Computed values

half-Heusler TiNiGe in F-43m was studied in PBEsol, where its incompressibility equals 160 GPa.
rhombohedral AlLiO6PbSn in R3, rhombohedral was studied in PBEsol, where its incompressibility equals 114 GPa.
monoclinic C4H10ClNO3 in P2_1, monoclinic was studied in r2SCAN+rVV10, where its incompressibility equals 16 GPa.
rhombohedral Mg2Sn2SrZn2 in R-3m, rhombohedral was studied in r2SCAN, where its incompressibility equals 44 GPa.
cubic CuSbZn in F-43m, cubic was studied in r2SCAN, where its incompressibility equals 87 GPa.
hexagonal O13Sr5V3 in P6_3/m, hexagonal was studied in r2SCAN, where its incompressibility equals 74 GPa.
orthorhombic Ag2Se3 in Fdd2, orthorhombic was studied in PBEsol, where its incompressibility equals 41 GPa.
monoclinic Li7O8RbSi2 in C2/m, monoclinic was studied in r2SCAN, where its incompressibility equals 70 GPa.
Within r2SCAN+U, Na2CoGeO4 in Pmn21 is found to have an incompressibility of 80 GPa.
Within PBEsol, orthorhombic Ge5Y2 in Pmmn, orthorhombic is found to have an incompressibility of 81 GPa.
Within r2SCAN+rVV10, monoclinic Br2Ca2ClFILi in P2_1/m, monoclinic is found to have an incompressibility of 17 GPa.
tetragonal C2FeZr in P4/nmm, tetragonal was studied in rVV10, where its incompressibility equals 240 GPa.
Within r2SCAN+rVV10, defect chalcopyrite HgIn2Te4 is found to have an incompressibility of 29 GPa. In the lab, HgIn2Te4 (defect stannite, I-42m) shows a bulk modulus of 29.9 GPa (single crystal, ultrasonic pulse superposition).
Within r2SCAN, rhombohedral Ga3RuY2 in R-3m, rhombohedral is found to have an incompressibility of 109 GPa.
orthorhombic AuBrSe in Pnma, orthorhombic was studied in r2SCAN+rVV10, where its incompressibility equals 31 GPa.
Within r2SCAN, monoclinic Ca2Ga3Rh2 in C2/m, monoclinic is found to have an incompressibility of 79 GPa.